InN by RPBE -> volume of the conventional unit cell 67.59 Å³, number of formula units Z 2
hexagonal CdTe by bond-order (force field) -> volume of the conventional unit cell (4 atoms) 136.3 Å³
Hf2CN (P4/mmm) by optB88-vdW -> volume of the conventional unit cell (4 atoms) 48.35 Å³
Hf2Pd3Pt3 (Fmmm) by r²SCAN -> volume of the conventional unit cell (32 atoms) 509.4 Å³
MgHg3Te4 (P-43m) by M06-SX -> volume of the conventional unit cell 279.2 Å³, number of formula units Z 1, volume per atom 34.90 Å³
Fe (I4/mmm) by PBE -> volume of the conventional unit cell (2 atoms) 21.87 Å³
SnO2 (P-3m1) by PET-OMat-S+D3(BJ) (machine-learned potential) -> volume of the conventional unit cell 41.21 Å³, number of formula units Z 1
ScW2Si2 (P4/mbm) by PET-MAD-S 1.6 (machine-learned potential) -> volume of the conventional unit cell (Z = 2) 151.0 Å³
CdHgTe2 (Pnma) by PBEsol -> volume of the conventional unit cell 642.9 Å³, number of formula units Z 4
Ti3Mo3PdAl (R3) by r²SCAN -> volume of the conventional unit cell (hexagonal axes, Z = 3) 374.1 Å³
Sc3MgRu2 (P4/mmm) by r²SCAN -> volume of the conventional unit cell 113.3 Å³, number of formula units Z 1, volume per atom 18.89 Å³
TiSn3Ge4O12 (R-3) by r²SCAN -> volume of the conventional unit cell (hexagonal axes, Z = 6) 1825 Å³
Zr3SnO8 (P-43m) by PBEsol -> volume of the conventional unit cell (12 atoms) 133.3 Å³
InAlPSb (Pmm2) by MACE-MPA-0 (machine-learned potential) -> volume of the conventional unit cell 110.5 Å³, number of atoms in the cell 4, volume per atom 27.62 Å³
RbTlO (C2/m) by HSE06 -> volume of the conventional unit cell 314.1 Å³, number of formula units Z 4
Mg2In2TeS4 (P-3m1) by HSE06+D3 -> volume of the conventional unit cell 209.1 Å³, number of formula units Z 1
LiInMo2O8 (C2/c) by r²SCAN -> volume of the conventional unit cell (48 atoms) 550.6 Å³
α-AgVO3 by r²SCAN -> volume of the conventional unit cell 577.2 Å³, number of atoms in the cell 40
Gd2CoGa4Ge2 (I4/mmm) by r²SCAN -> volume of the conventional unit cell 336.1 Å³, number of atoms in the cell 18
LaTaO4 (I41/a) by r²SCAN -> volume of the conventional unit cell (24 atoms) 339.6 Å³, volume per atom 14.15 Å³
ThY (Pm-3m) by PBEsol+U -> volume of the conventional unit cell 61.67 Å³, number of atoms in the cell 2
Tl2W6Te3S3 (P-62m) by r²SCAN -> volume of the conventional unit cell 344.3 Å³, number of formula units Z 1, volume per atom 24.59 Å³
CaZn2WN4 (Pmn21) by r²SCAN -> volume of the conventional unit cell 215.7 Å³, number of atoms in the cell 16, volume per atom 13.48 Å³
Co2SiGe2 (P-3m1) by PBEsol -> volume of the conventional unit cell 64.13 Å³, number of formula units Z 1, volume per atom 12.83 Å³
SbNO2F6 (Cmmm) by r²SCAN+D3(BJ) (remark: doubtful) -> volume of the conventional unit cell (Z = 2) 258.2 Å³
LaAu3Zn5 (P4/mmm) by r²SCAN -> volume of the conventional unit cell (Z = 1) 163.7 Å³
HfNbN2 (P4/mmm) by PBEsol -> volume of the conventional unit cell (12 atoms) 130.9 Å³
KCd2Bi2 (I4/mmm) by r²SCAN+rVV10 -> volume of the conventional unit cell 316.5 Å³, number of atoms in the cell 10
cubic perovskite KMgH3 by vdW-DF-cx -> volume of the conventional unit cell (5 atoms) 65.82 Å³
AsS (C2/m) by r²SCAN+D3(BJ) (remark: doubtful: it relaxed to a cell whose proportions differ from the given one's by over 8%) -> volume of the conventional unit cell (8 atoms) 194.2 Å³
L12 TaCo3 by PBEsol -> volume of the conventional unit cell 46.10 Å³, number of formula units Z 1
BaSr3O8 (Pmm2) by PBEsol -> volume of the conventional unit cell 216.2 Å³, number of formula units Z 1